In the lab, LuBO3 (phase not stated) shows a density of 6.9 g/cm³. According to PBE0, LuBO3 (P-62c) has a calculated E_g (direct) of 6.53 eV, a ρ of 6.27 g/cm^3 and a decomposition energy ΔE_d (compound minus competing phases) of 71 meV atom⁻¹. According to r2SCAN+rVV10, Fd-3m Pd13Te3(110) on Pnma ZrGe(010) has a work of separation W_sep of 3.43 J m-2, a closest atomic contact across the interface of 2.39 Å and an interfacial contact potential of 1.43 eV. According to the free ion's multiplets, Sm (Fm-3m) has an effective paramagnetic moment μ_eff of the isolated f-electron ion at 300 K of 1.6 μ_B. At the r2SCAN level, Hf4Rh5In (P4/mmm) shows a hafnium 5d density of states at the Fermi energy per eV per hafnium atom of 0.65, a rhodium 4d density of states at the Fermi energy per eV per rhodium atom of 0.51, an indium 5s density of states at the Fermi energy per eV per indium atom of 0.10 and an indium 5p density of states at the Fermi energy per eV per indium atom of 0.26. According to PBE0, a defect pair of a Nb atom occupying a Hf lattice site and a Hf vacancy in monoclinic HfO2 (remark: Nb_Hf–v_Hf can rearrange into a lower defect; v_Hf(-4) may not be converged) has an E_bind (positive = bound) for Nb_{Hf}^• + V_{Hf}′′′′ -> (Nb_{Hf}–V_{Hf})′′′ of 1.42 eV. At the r2SCAN level, Ca2UH8 (Immm) shows a magnetic moment of 0.0 μB per atom. According to PBEsol, Ag3NbS2Se2 (Cmm2) has an a-axis length of 8.295 Å, a b of 8.675 Å, a length of lattice vector c of 6.002 Å, a ρ of 4.910 g/cm^3 and a mean nearest-neighbor separation of 2.427 Å. At the HSE06 with spin–orbit coupling level, electrons in La3RuI3 (P2_1/m) shows a thermoelectric power at 600 K and a carrier density of 1e+18 cm⁻³ of 44 uV/K, a thermoelectric power at 600 K and a carrier density of 1e+19 cm⁻³ of 30 uV/K, a thermoelectric power at 600 K and a carrier density of 1e+20 cm⁻³ of -91 uV/K and a thermoelectric power at 600 K and a carrier density of 1e+21 cm⁻³ of -68 uV/K. At the r2SCAN+rVV10 level, C13H10ClN3O3 (P-1) shows an E_hull of 272 meV atom⁻¹, a cohesive energy per atom of 5.14 eV atom⁻¹ and a ρ of 1.69 g/cm^3. At the r2SCAN level, Y2Rh5ZnGe2 (P4/mbm) shows an electric field gradient (EFG) V_zz at yttrium nuclei of -5.62 ×10²¹ V/m², a quadrupole asymmetry parameter for yttrium of 0.56, an electric field gradient (EFG) V_zz at zinc nuclei of 0.23 ×10²¹ V/m², a quadrupole asymmetry parameter for zinc of 0.00, a modulus of the zinc nuclear quadrupole coupling e²Qq/h of 0.692 MHz and a highest Zn NQR frequency of 0.208 MHz. According to r2SCAN, Mg2Ni4C (I4_1/amd) has an average partial charge on magnesium by Bader partitioning of 1.57 e, an average partial charge on nickel by Bader partitioning of -0.52 e and an average partial charge on carbon by Bader partitioning of -1.07 e. At the r2SCAN level, the (010) surface of LaPdGe2 (Cmcm) (ending in half a plane of La over Pd and, on the other side, ending in half a plane of La over Ge) shows a surface energy γ̄ (mean of top and bottom surfaces) of 1.40 J m-2 and a mean direction-averaged surface stress (tensile positive) of 1.0 N/m.